First-principles data

Crystal	Space group	Theory	Result
RbBrF	No. 139	PET-MAD-S 1.6 (machine-learned potential)	cell volume (12 atoms) 320.5 Å³
InBiN$_{2}$	No. 166	DFT (PBE)	cell volume (hexagonal axes, Z = 3) 181.3 Å³; volume per atom 15.11 Å³